Calculated properties

## TaZn7 (Fm-3m, #225)
PET-OMAD-S (machine-learned potential) results
unit-cell volume: 464.4 Å³
number of atoms in the cell: 32

## CaRhAs (I41md, #109)
r2SCAN meta-GGA results
unit-cell volume (Z = 4): 250.3 Å³

## Sr2CuO2ClBr (I4mm, #107)
GAM results
unit-cell volume (14 atoms): 286.0 Å³
volume per atom: 20.43 Å³

## cubic In2Ge2O7
DFT (PBEsol) results
unit-cell volume: 930.0 Å³
number of formula units Z: 8

## RbLiGeF6 (P312)
HSE06 hybrid DFT results
unit-cell volume: 141.9 Å³
number of atoms in the cell: 9

## AgBr3 (R-3m, #166)
r²SCAN+rVV10 results
unit-cell volume (hexagonal axes): 361.8 Å³
number of formula units Z: 3
volume per atom: 30.15 Å³

## In3AlSb3As (Pmm2, #25)
r²SCAN+SOC results
unit-cell volume: 254.0 Å³
number of formula units Z: 1

## SrPt7(SO4)8 (P-1, #2)
HSE06 hybrid DFT results
unit-cell volume (48 atoms): 742.1 Å³

## Zr3SeS2 (R32)
r2SCAN meta-GGA results
unit-cell volume (hexagonal axes, 18 atoms): 335.8 Å³

## CoNiAl2 (P21/m, #11)
PET-OMat-S (machine-learned potential) results
unit-cell volume: 99.16 Å³
number of formula units Z: 2

## Cd2Zn3Se2Te3 (R3m, #160)
PBEsol+U results
unit-cell volume (hexagonal axes): 834.0 Å³
number of formula units Z: 3

## W2S3Se (Imm2, #44)
GFN1-xTB (tight binding) results
remark: doubtful: it relaxed to a cell whose proportions differ from the given one's by over 8%
unit-cell volume: 418.9 Å³
number of formula units Z: 4
volume per atom: 17.45 Å³

## BiSc3In2N6 (P3m1, #156)
PET-OMat-S (machine-learned potential) results
unit-cell volume: 154.6 Å³
number of formula units Z: 1

## Ti3RuCoCu (P4mm)
PET-OMat-S (machine-learned potential) results
unit-cell volume (6 atoms): 85.02 Å³

## Nb3CrAl2C2 (P3m1)
BEEF-vdW results
unit-cell volume: 110.4 Å³
number of atoms in the cell: 8

## CsGdO2 (P63/mmc)
r2SCAN meta-GGA results
unit-cell volume: 153.0 Å³
number of atoms in the cell: 8

## Al4PAs3 (Pm)
r2SCAN meta-GGA results
unit-cell volume: 178.0 Å³
number of formula units Z: 1

## Mn3Fe3Ni4 (P4/mmm, #123)
MEAM (force field) results
unit-cell volume: 116.9 Å³
number of atoms in the cell: 10

## VFeSb (F-43m)
BLYP results
unit-cell volume (12 atoms): 201.3 Å³

## Pr2IrPt3 (P4332)
r2SCAN meta-GGA results
unit-cell volume (Z = 4): 465.8 Å³
volume per atom: 19.41 Å³

## Rb3Y2P3 (R-3m)
PET-OMAD-S (machine-learned potential) results
unit-cell volume (hexagonal axes): 992.2 Å³
number of atoms in the cell: 24
volume per atom: 41.34 Å³

## WTiO4 (Cmmm, #65)
PET-OMat-S (machine-learned potential) results
remark: doubtful: it relaxed to a cell whose proportions differ from the given one's by over 8%
unit-cell volume (Z = 2): 138.4 Å³
volume per atom: 11.53 Å³

## Al3NP2 (P3m1)
DFT (PBEsol) results
unit-cell volume (6 atoms): 101.0 Å³

## SrAgGe3 (I4mm, #107)
PET-OMAD-S (machine-learned potential) results
unit-cell volume: 214.3 Å³
number of atoms in the cell: 10
volume per atom: 21.43 Å³